Computed values

Within HSE06, the O–Sn complex (O_i–Sn_Ga) in monoclinic gallium oxide (remark: Sn_Ga–O_i(+1) is lower with its parts further apart) is found to have a binding energy (positive if they attract) (Fermi level at mid-gap) of -0.08 eV.
The C–Te complex (C_i–Te_Si) in diamond cubic silicon (space group No. 227) was studied in r2SCAN, where its binding energy (positive if they attract) (Te_Si(+2) + C_i(0) → Te_Si–C_i(+2)) equals 0.82 eV.
Within PBE0, the Sc–Hf complex (Sc_Zr–Hf_Zr) in monoclinic zirconia is found to have a binding energy (positive if they attract) (Hf_Zr(0) + Sc_Zr(0) → Hf_Zr–Sc_Zr(0)) of 0.01 eV and a binding energy (positive if they attract) (Hf_Zr(0) + Sc_Zr(-1) → Hf_Zr–Sc_Zr(-1)) of 0.01 eV.